Computed values

crystal  symmetry  theory  result
silver aluminate  I-42d  LDA  unit cell volume (16 atoms) 194.8 Å³
Ga3N2As  I-4m2  PBEsol  unit cell volume 174.4 Å³; number of formula units Z 2